Calculated properties

Calculations on a Cs2SnCl6(111)/InSe(0001) (P6_3/mmc) junction with r2SCAN+rVV10 yield an interfacial work of separation of 0.20 J m⁻², a shortest distance across the interface of 3.65 angstrom and an interface dipole potential of -0.11 eV.
Calculations on an YH2(111)/cubic TaN(100) junction with r2SCAN+rVV10 yield an interfacial work of separation of 2.18 J m⁻², a shortest distance across the interface of 1.90 angstrom and a work function of YH2 minus that of TaN of -0.139 eV.